According to rVV10, NbPtS3Se (P3m1) has a unit cell volume of 123.3 Å³ and a number of formula units Z of 1.